Computed values

Crystal & Space group & Theory & Result \\
\hline
Al2Ga3P4As & Cm, No. 8 & MACE-MPA-0 (machine-learned potential) & volume of the unit cell (20 atoms) 426.7 Å³; volume per atom 21.34 Å³ \\
MgZn3Se2Te2 & Cmm2, No. 35 & r2SCAN meta-GGA & unit cell volume 425.5 Å³; number of atoms in the cell 16 \\
Cd2Sb2AsI & C2/c & r2SCAN+rVV10 & unit cell volume 734.2 Å³; number of formula units Z 4; volume per atom 30.59 Å³ \\
EuPtSn & Pnma, No. 62 & r2SCAN meta-GGA & cell volume V (Z = 4) 280.1 Å³ \\
BaLaNiSe3 & Cmcm, No. 63 & r2SCAN+rVV10 & cell volume (Z = 4) 654.2 Å³; volume per atom 27.26 Å³ \\
K2Be3Se4 & C222 & GGA-PBE & unit-cell volume (18 atoms) 396.7 Å³ \\
Ni2GeNb & Pmmn, No. 59 & GGA-PBEsol & cell volume V (8 atoms) 106.1 Å³ \\
A15 Ta3Si & Pm-3n, No. 223 & GGA-PBEsol & unit cell volume (Z = 2) 130.5 Å³; volume per atom 16.31 Å³ \\
TiRh & P4/mmm, No. 123 & vdW-DF-cx & cell volume V (2 atoms) 28.98 Å³ \\
HfTiO4 & P21/m & GGA-PBE & cell volume V 142.0 Å³; number of atoms in the cell 12; volume per atom 11.83 Å³ \\
Ba3Bi2S7 & I4/mmm & MACE-MPA-0 (machine-learned potential) & cell volume V (24 atoms) 730.1 Å³; volume per atom 30.42 Å³ \\
Nb2PdTe4 & C2/m, No. 12 & r2SCAN meta-GGA & unit cell volume (Z = 2) 337.3 Å³ \\
In3Al2Sb3As2 & R3m, No. 160 & r2SCAN meta-GGA & volume of the conventional unit cell (hexagonal axes) 903.6 Å³; number of atoms in the cell 30 \\
La8Al2Sb2Se3S & C2/m, No. 12 & MACE-MPA-0 (machine-learned potential) & unit-cell volume 988.2 Å³; number of formula units Z 2 \\
B2 ScPt & Pm-3m, No. 221 & revPBE & cell volume (Z = 1) 36.70 Å³ \\
LiVNBr & P-6m2, No. 187 & PBE+D3(BJ) & volume of the conventional unit cell 99.17 Å³; number of formula units Z 2; volume per atom 12.40 Å³ \\